| compound | space group | functional | result |
|---|---|---|---|
| BaCoF$_{4}$ | I4/mcm | r2SCAN+U | effective density of valence states at 300 K 4.9e+20 per cm³; distance to the next valence band of its spin 0.13 eV; distance to the valence top of the other spin 0.36 eV |
| Cd(VO)2(PO4)2 | P21/c | r2SCAN+U | effective density of valence states at 300 K 5.1e+20 per cm³; distance to the next valence band of its spin 0.00 eV; distance to the valence top of the other spin 1.51 eV |
| CaMnTi(PO4)3 | Cc | r2SCAN+U | effective density of valence states at 300 K 6.9e+19 per cm³; distance to the next valence band of its spin 0.35 eV; distance to the valence top of the other spin 0.92 eV |
| TlGdMo2O8 | P-3m1 | r2SCAN | effective density of valence states at 300 K 7.4e+19 per cm³; distance to the next valence band of its spin 0.27 eV; distance to the valence top of the other spin 0.07 eV |
| LiUF$_{5}$ | I4$_{1}$/a | r2SCAN+U | effective density of valence states at 300 K 5.7e+20 per cm³; distance to the next valence band of its spin 0.00 eV |
| CaTiF5 | C2/c | r2SCAN+U | effective density of valence states at 300 K 1.6e+21 per cm³; distance to the next valence band of its spin 0.00 eV |
| PuBr$_{3}$F | P1 | r2SCAN+rVV10 | effective density of valence states at 300 K 2.1e+20 per cm³; distance to the next valence band of its spin 0.05 eV; distance to the valence top of the other spin 0.14 eV |
| CePaV$_{2}$O$_{8}$ | C2 | r2SCAN+U | effective density of valence states at 300 K 3.6e+20 per cm³; distance to the next valence band of its spin 0.24 eV; distance to the valence top of the other spin 1.96 eV |